First-principles data

According to HSE06, HfTiNi3W in R3m has a unit cell volume (hexagonal axes) of 254.2 Å³ and a number of atoms in the cell of 18.